| compound | space group | case | functional | remark | result |
|---|---|---|---|---|---|
| orthorhombic As1 Co2 La1 N1 | Cmcm | neutral Co vacancy (VCo), Co-rich growth conditions | r2SCAN | - | unrelaxed formation energy 0.73 eV |
| pyrite-type NiS2 | Pa-3 | neutral Ni vacancy (VNi), Ni-rich growth conditions | r2SCAN | - | unrelaxed formation energy 2.27 eV |
| trigonal Mg1 O8 Si2 Sr3 | P-3m1 | neutral O vacancy (VO), 2d position, fractional coordinates 1/3, 2/3, 0.01, oxygen-rich environment | r2SCAN | Another defect let the crystal relax to a form that is 5 meV per atom lower, so the crystal is unstable at 0 K, and these numbers are for the undistorted form | unrelaxed formation energy 6.11 eV; change of net moment 0.0 μB |
| Ce3In | Pm-3m | neutral Ce vacancy, Ce-rich | r2SCAN | - | unrelaxed formation energy 1.80 eV; change of net moment -2.5 μB |
| hexagonal Ge3 O9 Rb1 Ta1 | P-6c2 | neutral Rb vacancy (VRb), Rb-rich growth conditions | r2SCAN | - | unrelaxed formation energy 6.56 eV; change of net moment 1 μB |
| orthorhombic Er1 Pd2 Si1 | Pnma | neutral Pd vacancy (VPd), Pd-rich growth conditions | r2SCAN | - | unrelaxed formation energy 2.33 eV; change of net moment without 4f moments 0.0 μB |
| half-Heusler ScPtSb | - | neutral Sc vacancy (VSc), Sc-rich growth conditions | r2SCAN | - | unrelaxed formation energy 4.17 eV |
| hexagonal Hf2 S1 | P6_3/mmc | neutral S vacancy (VS), S-rich growth conditions | r2SCAN | - | unrelaxed formation energy 4.74 eV |